{"formula": "Ta2TiCo9", "sg": "P-3m1", "case": "-1.5% biaxial strain parallel to (0001)", "xc": "PET-MAD-S 1.6 (machine-learned potential)", "lowest q = 0 optical phonon frequency ν_opt (minus sign if imaginary) [cm^-1]": 114.2}
{"formula": "Hf2Ti2Al3", "sg": "P6/mmm", "xc": "PET-OMat-S (machine-learned potential)", "lowest q = 0 optical phonon frequency ν_opt (minus sign if imaginary) [cm^-1]": 89.87}
{"formula": "ZrPtPdMg", "sg": "F-43m", "xc": "HSE03", "lowest q = 0 optical phonon frequency ν_opt (minus sign if imaginary) [cm^-1]": 77.52}
{"formula": "HfZr2TiN4", "sg": "P-6m2", "xc": "DFT (PBEsol)", "lowest q = 0 optical phonon frequency ν_opt (minus sign if imaginary) [cm^-1]": 118.2, "ρ_ab (phonon-limited, 300 K) [μΩ-cm]": 27.69, "phonon-limited electrical resistivity ρ_c at 300 K [μΩ-cm]": 9.338, "EPC constant λ": 0.340, "mean free path of electrons at 300 K [nm]": 9.237}
{"formula": "ordered Sn0.4Si0.1Ge0.5", "sg": "R3m", "xc": "DFT (PBEsol)", "lowest q = 0 optical phonon frequency ν_opt (minus sign if imaginary) [cm^-1]": 28.74}
{"formula": "Hf2V2CN2", "sg": "Imm2", "xc": "r2SCAN meta-GGA", "lowest q = 0 optical phonon frequency ν_opt (minus sign if imaginary) [cm^-1]": 121.5}
{"formula": "GeBiTe2Se", "sg": "C2", "case": "biaxially strained by +1% in the (001) plane, cell otherwise fixed", "xc": "PET-OMat-S+D3(BJ) (machine-learned potential)", "lowest q = 0 optical phonon frequency ν_opt (minus sign if imaginary) [cm^-1]": 19.80}
{"formula": "LaAlTe2", "sg": "Pm", "xc": "r2SCAN meta-GGA", "lowest q = 0 optical phonon frequency ν_opt (minus sign if imaginary) [cm^-1]": 76.91}
{"formula": "Cu2CdSnS2Te2", "sg": "Fmm2", "xc": "DFT (PBEsol)", "lowest q = 0 optical phonon frequency ν_opt (minus sign if imaginary) [cm^-1]": 44.26}
{"formula": "ordered Hf1.5Ti0.5Sn", "sg": "Fmm2", "case": "lattice parameters set to Hf3TiGe2 values", "xc": "DFT (PBEsol)", "lowest q = 0 optical phonon frequency ν_opt (minus sign if imaginary) [cm^-1]": 52.19}
{"formula": "ordered PbSe0.5Te0.5", "sg": "R-3m", "xc": "PET-OMat-S (machine-learned potential)", "lowest q = 0 optical phonon frequency ν_opt (minus sign if imaginary) [cm^-1]": 11.65}
{"formula": "Y2Ni2Ga", "sg": "Immm", "case": "+1.5% biaxial strain parallel to (001)", "xc": "r2SCAN meta-GGA", "lowest q = 0 optical phonon frequency ν_opt (minus sign if imaginary) [cm^-1]": 125.4}
{"formula": "CeFeGe3", "sg": "I4mm", "case": "at 2.5 GPa", "xc": "DFT (PBEsol)", "lowest q = 0 optical phonon frequency ν_opt (minus sign if imaginary) [cm^-1]": 110.2}
{"formula": "Lu4Ti2MgZnN2", "sg": "I4/mmm", "xc": "DFT (PBEsol)", "lowest q = 0 optical phonon frequency ν_opt (minus sign if imaginary) [cm^-1]": -48.93}
{"formula": "LiPbSeI", "sg": "R3m", "xc": "DFT (PBEsol)", "lowest q = 0 optical phonon frequency ν_opt (minus sign if imaginary) [cm^-1]": 55.37, "average electronic part of the relative permittivity": 7.984, "long-wavelength refractive index n_∞ averaged over polarisation directions": 2.825}
{"formula": "In3GaAl2N6", "sg": "P3m1", "case": "+1.2% biaxial strain parallel to (0001)", "xc": "PET-OMAD-S (machine-learned potential)", "lowest q = 0 optical phonon frequency ν_opt (minus sign if imaginary) [cm^-1]": 53.38}
{"formula": "Cu2SiS3", "sg": "Cmc21", "case": "-2% biaxial strain parallel to (001)", "xc": "SevenNet-l3i5 (machine-learned potential)", "lowest q = 0 optical phonon frequency ν_opt (minus sign if imaginary) [cm^-1]": 70.39}
{"formula": "Fe2Ni5", "sg": "C2/c", "xc": "MACE-MPA-0 (machine-learned potential)", "lowest q = 0 optical phonon frequency ν_opt (minus sign if imaginary) [cm^-1]": 133.7}
{"formula": "TiRh4", "sg": "I4/mmm", "case": "lattice parameters set to CrRh4 values", "xc": "DFT (PBEsol)", "lowest q = 0 optical phonon frequency ν_opt (minus sign if imaginary) [cm^-1]": 96.58}
{"formula": "Pb2Sn2STe3", "sg": "P4mm", "xc": "PET-OMat-S (machine-learned potential)", "lowest q = 0 optical phonon frequency ν_opt (minus sign if imaginary) [cm^-1]": -108.5}
{"formula": "Fr6Te2SeS", "sg": "P3", "xc": "DFT (PBEsol)", "lowest q = 0 optical phonon frequency ν_opt (minus sign if imaginary) [cm^-1]": 33.00}
{"formula": "K2Li2SrP2", "sg": "R-3m", "xc": "DFT (PBEsol)", "lowest q = 0 optical phonon frequency ν_opt (minus sign if imaginary) [cm^-1]": 69.16}
{"formula": "Mg2YPd2", "sg": "I4/mmm", "xc": "HSE06 hybrid DFT", "lowest q = 0 optical phonon frequency ν_opt (minus sign if imaginary) [cm^-1]": 89.97}
{"formula": "CsK2InCl6", "sg": "R3", "case": "biaxially strained by +2% in the (0001) plane, cell otherwise fixed", "xc": "r2SCAN meta-GGA", "lowest q = 0 optical phonon frequency ν_opt (minus sign if imaginary) [cm^-1]": 38.49, "average electronic part of the relative permittivity": 2.352, "long-wavelength refractive index n_∞ averaged over polarisation directions": 1.534, "double refraction (n_e − n_o)": -0.007}
{"formula": "zinc-blende gallium arsenide", "sg": "F-43m", "case": "+6.75% [001]/[110] shear strain", "xc": "bond-order (force field)", "lowest q = 0 optical phonon frequency ν_opt (minus sign if imaginary) [cm^-1]": 303.0}
{"formula": "Ag2CdGeTe2Se2", "sg": "C2", "case": "+1.5% biaxial strain parallel to (100)", "xc": "DFT (PBEsol)", "lowest q = 0 optical phonon frequency ν_opt (minus sign if imaginary) [cm^-1]": 27.61}
{"formula": "ZrAgInAl", "sg": "Pmmm", "xc": "DFT-LDA", "lowest q = 0 optical phonon frequency ν_opt (minus sign if imaginary) [cm^-1]": 87.82}
{"formula": "Cs2SbO3F", "sg": "I4mm", "xc": "PBEsol+D3", "lowest q = 0 optical phonon frequency ν_opt (minus sign if imaginary) [cm^-1]": 73.08}
{"formula": "HfZrSe2Te2", "sg": "P-3m1", "xc": "r2SCAN+rVV10", "lowest q = 0 optical phonon frequency ν_opt (minus sign if imaginary) [cm^-1]": 21.73}
{"formula": "CaPbF6 (calcium hexafluoroplumbate)", "sg": "R-3", "xc": "r2SCAN meta-GGA", "remark": "doubtful: two programs disagree under PBEsol", "lowest q = 0 optical phonon frequency ν_opt (minus sign if imaginary) [cm^-1]": -41.35}
{"formula": "Cd3STe2", "sg": "Imm2", "xc": "DFT (PBEsol)", "lowest q = 0 optical phonon frequency ν_opt (minus sign if imaginary) [cm^-1]": 35.10}
{"formula": "W3TaSi2C6", "sg": "P3m1", "xc": "r2SCAN meta-GGA", "lowest q = 0 optical phonon frequency ν_opt (minus sign if imaginary) [cm^-1]": 35.86}